Simulation summary

La4IrIn2 (space group C2/m, #12), 193Ir Mössbauer spectrum; r2SCAN meta-GGA; isomer shift against Ir metal (Ir) 3.32 mm/s
Ge3O4 (space group P4_2/mbc, #135), hydrogen interstitial defect (H_i); r2SCAN with HSE06 band edges; zero phonon line (electron capture at charge 0) 1.67 eV; relaxation energy (electron capture at charge 0) 0.96 eV; mean phonon energy (electron capture at charge 0) 73 meV; lower bound on the Huang Rhys factor (electron capture at charge 0) 13.2; classical barrier to nonradiative capture (electron capture at charge 0) 0.13 eV; emission peak if radiative (electron capture at charge 0) 0.71 eV